We ran r2SCAN on Be in place of Ge or Si at the interface of Si on Si0.75Ge0.25(001) (1.66×10¹⁴ per cm²) (remark: the alloy is an ordered stand-in) and found that its impurity segregation energy (interface minus bulk Si<sub>0.75</sub>Ge<sub>0.25</sub>) is 0.00 eV, its dopant segregation energy (interface minus Si bulk) is -0.29 eV and its energy of transfer from bulk Si<sub>0.75</sub>Ge<sub>0.25</sub> to bulk silicon is 0.29 eV.